compound, symmetry, theory, result
Ra3CeInS6 (radium cerium indium sulfide), "R-3c, No. 167", r2SCAN+rVV10, unit cell volume (hexagonal axes) 1890 Å³; number of atoms in the cell 66; volume per atom 28.64 Å³
TeSe, P4/mmm, PBEsol, unit cell volume 52.84 Å³; number of formula units Z 1
MgNbCo2 intermetallic, "Fm-3m, No. 225", r²SCAN, unit-cell volume 223.0 Å³; number of atoms in the cell 16
ZrNbC2 (zirconium niobium carbide), "R-3m, No. 166", r²SCAN, unit cell volume (hexagonal axes) 145.0 Å³; number of atoms in the cell 12
InAlSb2 (indium aluminum antimonide), "P-4m2, No. 115", SevenNet-l3i5 (machine-learned potential), unit-cell volume 132.8 Å³; number of formula units Z 1
NbW intermetallic, "P21/m, No. 11", PET-OMAD-S (machine-learned potential), conventional cell volume 66.08 Å³; number of formula units Z 2; volume per atom 16.52 Å³
Ti2Mo2C3 (titanium molybdenum carbide), "C2/m, No. 12", r²SCAN, unit-cell volume (Z = 2) 158.5 Å³
CsFeVO4 (cesium iron vanadium oxide), "C2, No. 5", r2SCAN+U, volume of the conventional unit cell (14 atoms) 280.7 Å³